First-principles data

Au₂GeSe₃ [No. 36], (100) plane strained biaxially by +1.5%, remaining dimensions unchanged by HSE06+D3(BJ) -> computed direct band gap 1.977 eV
BiTl₃Se₄ [No. 166] by r²SCAN+rVV10 -> Tl 6s orbital occupancy per atom 1.7, occupied Tl 6s band center relative to the Fermi level -5.45 eV, Tl 6p orbital occupancy per atom 1.2, Bi 6s orbital occupancy per atom 2.0, occupied Bi 6s band center relative to the Fermi level -10.76 eV, Bi 6p orbital occupancy per atom 2.3
wurtz-stannite SnCdLi₂S₄, Sn-site Al (AlSn) by HSE06 -> (1+/1−) level relative to the valence band maximum 1.03 eV, (1+/1−) level's depth below the conduction band minimum 2.03 eV
AlLi₃H₆ [No. 14] by HSE06 -> computed smallest valence-to-conduction band separation at the same k-point 4.87 eV, computed band gap in the presence of spin-orbit coupling 4.44 eV
orthorhombic ruthenium diphosphide (101)/cubic cobalt aluminate (100) interface by r²SCAN+rVV10 -> work of separation 2.20 J/m2, shortest interatomic distance across the interface 1.64 Å, dipole-induced potential shift at the interface -1.11 eV
anti-K2NiF4-type Ca₄Sb₂O, Sb interstitial (Sbᵢ), at the defect's most favorable μ limit by r²SCAN+rVV10 with HSE06 band edges -> defect formation energy with EF halfway between the VBM and CBM 2.49 eV
ScTa3Fe8 [R3m] by r²SCAN -> Sc 3d orbital occupancy per atom 2.0, occupied Sc 3d band center relative to the Fermi level -2.24 eV, Ta 5d orbital occupancy per atom 4.1, occupied Ta 5d band center relative to the Fermi level -2.61 eV, Fe 3d orbital occupancy per atom 6.8, occupied Fe 3d band center relative to the Fermi level -2.69 eV
Co₂Ce₂Si₃Ge₃ [No. 5] by PBEsol -> volume per atom 17 Å3/atom